Calculated properties

Np2Tc3Ge4 (P21/c) was studied in r2SCAN meta-GGA, where its DOS at the Fermi level equals 0.57 per eV per atom.
Within r2SCAN+rVV10, the titanium tin telluride Ti4SnTe8 (R-3m, #166) is found to have a DOS at the Fermi level of 0.56 per eV per atom.
La2Ni4InGa intermetallic (P-3m1, #164) was studied in r2SCAN meta-GGA, where its DOS at the Fermi level equals 0.68 per eV per atom.
Within r2SCAN meta-GGA, TiTaWRh intermetallic (F-43m, #216) is found to have a DOS at the Fermi level of 0.31 per eV per atom.
Within r2SCAN meta-GGA, Ru2GaSn intermetallic (P4/mmm, #123) is found to have a DOS at the Fermi level of 0.35 per eV per atom.
Within r2SCAN meta-GGA, the ytterbium ruthenium oxide Yb6RuO12 (R-3, #148) is found to have a DOS at the Fermi level of 0.47 per eV per atom.
Within r2SCAN meta-GGA, BaRhIn4 (Cmcm) is found to have a DOS at the Fermi level of 0.46 per eV per atom.
the lanthanum tin sulfide La6SnS4 (Cmcm, #63) was studied in r2SCAN+rVV10, where its DOS at the Fermi level equals 0.63 per eV per atom.
Within r2SCAN meta-GGA, UNiSb2 (P4/nmm) is found to have a DOS at the Fermi level of 0.66 per eV per atom.
Sr2CaPd2 (Immm) was studied in r2SCAN meta-GGA, where its DOS at the Fermi level equals 0.44 per eV per atom.
Within r2SCAN meta-GGA, Ca2RhPd3Sn4 intermetallic (P-4m2, #115) is found to have a DOS at the Fermi level of 0.50 per eV per atom.
the scandium zirconium nickel telluride Sc3Zr3NiTe2 (P-62m, #189) was studied in r2SCAN meta-GGA, where its DOS at the Fermi level equals 0.71 per eV per atom.
the palladium gold hydride Pd6AuH3 (P1, #1) was studied in r2SCAN meta-GGA, where its DOS at the Fermi level equals 0.28 per eV per atom.
Ba2FeRhO6 (Fm-3m) was studied in r2SCAN+U, where its DOS at the Fermi level equals 0.29 per eV per atom.
Within r2SCAN meta-GGA, the rhodium vanadium silicide Rh2VSi (Cmcm, #63) is found to have a DOS at the Fermi level of 0.64 per eV per atom.
Ag4Au8In (Pmm2) was studied in r2SCAN meta-GGA, where its DOS at the Fermi level equals 0.27 per eV per atom.